DFT results

[r2SCAN+rVV10] BaO4Zn3 (space group #11): unit-cell volume (16 atoms) = 244.3 Å³
[HSE06] C2Cr3Mo2 (space group #12): unit-cell volume = 142.9 Å³, number of formula units Z = 2, volume per atom = 10.21 Å³